Computed values

With DFT (r2SCAN), we obtain for a (201̄)-oriented surface of Cr2 S4 Ti1 in C2/m (S-terminated, with Cr beneath) a local moment on the chromium atoms nearest the surface of 3.10 μB and a local moment on the titanium atoms nearest the surface of 0.94 μB. With r2SCAN+rVV10, we obtain for the (100) surface of Rb2CuBr2Cl2 in Cmce (ending in Br over Rb) a local moment on the copper atoms nearest the surface of 0.55 μB.